DFT results

## tetragonal PtPd2Al (P4/mmm, tetragonal)
rev-vdW-DF2 results
lowest optical-branch frequency at the BZ center (negative for an imaginary mode): 110.6 cm-1

## LaNiC (P42/mmc)
r2SCAN results
occupied C 2p band centre relative to EF: -3.13 eV

## ZrSnS2 (R-3m)
r2SCAN results
unscreened intraband plasma energy: 5.05 eV
smallest principal Drude plasma energy ħω_p: 3.49 eV
lowest plasmon energy ħω_pl: 8.36 eV
LSPR quality factor −ε′/ε″ (λ = 633 nm): 0.27
absorptance averaged over the solar spectrum in the opaque limit: 47 %

## Sr4Bi2O (I4mm), holes
HSE06+SOC results
peak thermoelectric power factor per relaxation time at 300 K for a thermopower magnitude of 100 μV/K or more: 4.6 ×10¹⁰ W/(m K² s)

## tetragonal MnTaMoO6 (P4_2nm, tetragonal)
r²SCAN+U results
average Bader volume of Mn: 9.4 Å^3
average Bader volume of Ta: 9.1 Å^3
average Bader volume of Mo: 9.5 Å^3
average Bader volume of O: 12.7 Å^3

## triclinic InSe3 (P1, triclinic)
r²SCAN+rVV10 results
mh* (11° from a): 0.81 m0
mh* at 17° from [10−1]: 4.2 m0
hole effective mass mh* at 14° from the b* axis: 5.9 m0

## trigonal Li3SmSb2 (P-3m1, trigonal), Te_{Sb}
r²SCAN with HSE06 band edges results
remark: 4f levels left out
(+1/0) donor level above the valence band: 0.07 eV
(+1/0) donor level below the conduction band: 0.00 eV

## orthorhombic Li4Ca(BO3)2 (Pnnm, orthorhombic), Si_{B}, defect formation energy minimized over growth conditions
r²SCAN with HSE06 band edges results
defect formation energy at mid-gap: 2.12 eV

## orthorhombic MoO3 (Pna2_1, orthorhombic)
r2SCAN results
a-axis hole effective mass: 2.9 m0
effective mass of holes in the b direction: 2.9 m0
c-axis hole effective mass: 4.9 m0

## Li2CaGe (Fm-3m), (110) surface, 11.6 Å film
SCAN+rVV10 results
remark: doubtful: it includes the strain energy of another functional's geometry
E_surf: 0.90 J m⁻²

## Mo3Os on SiGe(110)
r2SCAN results
energy per unit interface area: 0.81 J m⁻²

## 4H-SiC (P6_3mc, hexagonal), C_{Si}–F_{C} pair
HSE06 results
pairing energy (positive if bound) for (C_{Si}-F_{C})^+3 from C_{Si}^0 + F_{C}^+3: 1.77 eV
pairing energy (positive if bound) for (C_{Si}-F_{C})^+2 from C_{Si}^0 + F_{C}^+2: 2.09 eV
pairing energy (positive if bound) for (C_{Si}-F_{C})^+1 from C_{Si}^0 + F_{C}^+1: 1.33 eV
pairing energy (positive if bound) for (C_{Si}-F_{C})^0 from C_{Si}^0 + F_{C}^0: 2.22 eV
pairing energy (positive if bound) for (C_{Si}-F_{C})^-1 from C_{Si}^0 + F_{C}^-1: 2.37 eV
pairing energy (positive if bound) for (C_{Si}-F_{C})^-3 from C_{Si}^0 + F_{C}^-1 + 2 e⁻: 2.39 eV

## skutterudite Sn3Ir2Se3
r²SCAN shifted to the HSE06 gap results
calculated energy difference ΔE (absorption onset minus band gap): 0.13 eV
optical absorption edge at 10 μm⁻¹ (direct transitions only): 2.09 eV
direct-transition absorption coefficient α(589 nm): 10 per μm
ideal solar cell efficiency for a 0.5 μm thick absorber with direct absorption only: 29.2 %

## cubic CdZn3Se4(210) (P-43m, cubic), terminated by a half-occupied layer of Zn, with Se, Zn (out of CdZn) and Se beneath, from the bulk band edges
r2SCAN results
CBM depth below vacuum: 4.14 eV

## hexagonal MnFe (P6mm, hexagonal)
PBEsol results
remark: doubtful
total magnetic moment per atom: 0.14 μB per atom

## Sr2Pt4Si3Sb (P-4m2)
r2SCAN results
N(EF) including spin-orbit coupling: 0.41 per eV per atom

## tetragonal Pt2ZnAl (P4/mmm, tetragonal)
r2SCAN results
remark: metallic, and in good metals electrons carry most of the heat
κe (Wiedemann–Franz, 300 K): 130 W/(m K)
B/G ratio: 2.58
longitudinal wave velocity: 4.62 km/s
sound velocity vT (shear mode): 2.34 km/s
average elastic wave velocity vm: 2.62 km/s
characteristic Debye temperature Θ: 322 K
minimum lattice thermal conductivity: 0.88 W/(m K)

## rhombohedral RbBa3BiO6 (R-3c, rhombohedral)
r2SCAN results
electron effective mass in the ab plane: 0.54 m0
electron effective mass along c: 0.61 m0

## triclinic K2Co(H2P2O7)2·2H2O (P-1, triclinic)
r²SCAN+U results
first-order pressure coefficient of the electronic gap: -12.9 meV/GPa
calculated volume deformation potential of the band gap aV: 0.31 eV
calculated change in the smallest direct energy gap per unit volumetric strain: 0.31 eV
relative change in magnetic moment per unit volumetric strain, (dM/M)/(dV/V): -0.01
B: 23.7 GPa

## molybdenum disilicide (001) (I4/mmm) with a hafnium nitride (100) (Fm-3m) overlayer
r²SCAN+rVV10 results
work of interfacial separation: 2.94 J m⁻²
shortest interfacial contact distance: 1.86 Å
contact potential difference Φ(HfN) − Φ(MoSi2): -2.37 eV

## Na3Y2RhO6 (C2/m)
r2SCAN results
nearest-neighbour Rh–O distance: 2.13 Å
nearest-neighbour Y–O distance: 2.26 Å
nearest-neighbour Na–O distance: 2.36 Å

## Co2MnSi(211) (Fm-3m)/cadmium diarsenide (100) (I4_122) interface
r²SCAN+rVV10 with HSE06 band edges results
remark: this method failed a lab check: a barrier's change between two metals on one substrate
Schottky barrier height for electrons: 0.00 eV
Schottky barrier height for holes: 0.91 eV

## Ca2Ru5B4 (Fmmm)
r2SCAN results
Ru 4d orbital occupancy per atom: 7.3
occupied Ru 4d band centre relative to EF: -2.61 eV
B 2p orbital occupancy per atom: 2.4
occupied B 2p band centre relative to EF: -3.51 eV

## BaCu2Al3 (P6/mmm)
r2SCAN results
lightness (L*): 85
a* coordinate in CIELAB color space: -3
CIE 1976 b* coordinate: 8
chroma in the CIE L*a*b* colour space: 9